First-principles data

With HSE06 + spin-orbit coupling, we obtain for AgInS2 in Pna21 a thermopower S (undoped, T = 900 K) of -705 μV K⁻¹.

Calculations on Pb2Hg2ZnSe5 in I-4m2 (on the lattice of Cd2Hg2ZnSe5) with r2SCAN yield a calculated smallest direct gap of 0.984 eV.

With r2SCAN shifted to the HSE06 gap, we obtain for Ca7RhN6 (calcium rhodium nitride) in No. 72 an index of refraction for a-polarized light (589 nm) of 2.13, a refractive index at 589 nm for light polarized along b of 2.83 and a n (E ∥ c, λ = 589 nm) of 2.78.

With PET-MAD-S 1.6 (machine-learned potential), we obtain for In2Al4N3As3 in P3m1 (on the lattice of Ga2Al4N3As3) (remark: without LO-TO splitting) a top zone-centre optical mode of 817 1/cm.

With r2SCAN, we obtain for MgZr2O5 (magnesium zirconium oxide) in No. 63 a shear modulus μ of 63.0 GPa, a Young's modulus of 166 GPa, a lateral contraction ratio ν of 0.32, a calculated density of 4.42 g/cc, a modulus of hydrostatic compression of 153 GPa and an A^U of 0.68.

Calculations on intermetallic CrNi4Rh in No. 2 with r2SCAN yield a largest spin magnetic moment in an atom-centered sphere of 2.58 Bohr magnetons.

Calculations on CuAgCoBr4 in I-4 (+1.5% uniaxial strain along [110]) with PBEsol yield a magnetic moment per atom of 0.43 μB/atom.

With r2SCAN, we obtain for Ti3TaC4 in Pm-3m a volume per atom of 10.4 Å^3/atom.

Calculations on MnSc3Se6 (manganese scandium selenide) in No. 146 with r2SCAN yield a (ρλ)_max (worst transport axis) of 67.2 ×10⁻¹⁶ Ω m² and a spin polarization of the current of 100 %.

With r2SCAN, we obtain for intermetallic VCrFe14 in No. 65 a site-projected magnetic moment of V of -1.70 Bohr magnetons and a site-projected magnetic moment of Cr of -2.53 Bohr magnetons.

With r2SCAN, we obtain for Sc2MnGe2 (scandium manganese germanide) in No. 12 a ħω_p of 1.27 eV, an rms band velocity at the Fermi level of 1.91 ×10⁵ m/s, an interconnect figure of merit ρλ of 68.5 ×10⁻¹⁶ Ω m², a plasma frequency along the direction where it is lowest of 1.06 eV, a maximum plasma energy ħω_p of 1.53 eV and a product of resistivity and electron mean free path along the most favourable axis of 49.7 ×10⁻¹⁶ Ω m².

Calculations on CrVSe4 in P2/m with HSE06 yield a calculated bandgap of 0.00 eV.